Calculated properties

We ran DFT-r2SCAN on Sc2Hf2Co3 (space group R-3m) and found that its abs(m_spin) on Sc (SOC) is 0.22 μ_B.

We ran DFT-r2SCAN on Li2Sm2Ge3 (space group Cmcm) and found that its imaginary part of the dielectric constant due to interband transitions at 3 eV is 15 and its imaginary part of the dielectric constant due to interband transitions at 5 eV is 9.8.

When Ni5RuZn4 (space group P4/mmm) is calculated with DFT-r2SCAN, the nickel 3d occupation number per atom is 9.0, the DOS-weighted average of E − EF over occupied Ni 3d states is -1.82 eV, the ruthenium 4d occupation number per atom is 7.3, the DOS-weighted average of E − EF over occupied Ru 4d states is -3.26 eV, the zinc 3d occupation number per atom is 10 and the DOS-weighted average of E − EF over occupied Zn 3d states is -7.47 eV.

When GeSi3O8 (space group C2/m) is calculated with DFT-r2SCAN, the lowest q = 0 optical phonon frequency ν_opt (minus sign if imaginary) is 215.4 cm⁻¹, the orientation-averaged phonon thermal conductivity at room temperature is 43.63 W/m·K and the average lattice thermal conductivity of the isotopically pure crystal at room temperature is 45.42 W/m·K.